orthorhombic perovskite lutetium cobalt oxide(1 0 0) slab, 5.4 Å thick film
functional: DFT (PBEsol)
surface electron affinity: 4.5 eV

antiferroelectric NaCN in Pmmn, (111) surface, ending in C over Na, from the bulk band edges
functional: DFT (r2SCAN)
surface electron affinity: 1.4 eV

Sr6S5Se(0 1 0) slab in C2/m, #12, 6.4 Å thick film
functional: r2SCAN+rVV10
surface electron affinity: 2.2 eV

β-Sn2P2O7 in P-1, (001) surface, ending in Sn over O, from the bulk band edges
functional: DFT (r2SCAN)
surface electron affinity: 2.7 eV

C4H4N4O2Zn in P21/c, (10-2) surface, ending in H over O, from the bulk band edges
functional: hybrid DFT (HSE06)
surface electron affinity: 1.6 eV

CuAlSeS(0 1 1) slab in I2_12_12_1, #24, terminated by Se over Al, from the bulk band edges
functional: DFT (r2SCAN)
surface electron affinity: 3.6 eV

Ba12FeSi3S20(0 1 0) slab in Pm, #6, terminated by 2 Ba over S, from the bulk band edges
functional: hybrid DFT (HSE06)
surface electron affinity: 2.9 eV

K6Na3AlSb4 in P63/mmc, (10-12) surface, ending in half a plane of K over Sb, from the bulk band edges
functional: hybrid DFT (HSE06)
surface electron affinity: 1.6 eV

CuNb13O33(1 0 0) slab in C2/m, #12, terminated by half a layer of O over Nb, O, half a layer of O, NbO, O, half a layer of O and NbO2, from the bulk band edges
functional: hybrid DFT (HSE06)
surface electron affinity: 3.6 eV

yttrium oxide carbodiimide(0001) slab in P-3m1, #164, terminated by O over Y, from the bulk band edges
functional: DFT (r2SCAN)
surface electron affinity: 1.9 eV

α-cristobalite germanium(IV) oxide(1 0 1) slab in P4_12_12, #92, 4.1 Å thick film
functional: SCAN+rVV10
surface electron affinity: 4.6 eV

RbHgBiBr6(11-20) slab in P312, #149, 14.6 Å thick film
functional: DFT (PBEsol)
surface electron affinity: 4.2 eV